Ta₃MnFe₂ in No. 65 by r2SCAN → magnitude of ms(Ta) with SOC 0.17 Bohr magnetons, total spin magnetization with SOC 1.97 μB per formula unit
Ra₂MgReO₆ in No. 225 by r2SCAN → magnitude of ms(Re) with SOC 0.46 Bohr magnetons, total spin magnetization with SOC 0.97 μB per formula unit